Calculated properties

formula  symmetry  case  functional  EC − ED (HSE06) [eV]  HSE06 ionization energy of the deepest defect level, measured from the nearer band edge [eV]
AlWN3  Cc  H interstitial (H_i)  the study of a defect in HSE06 (on r2SCAN's structures)  0.82  0.82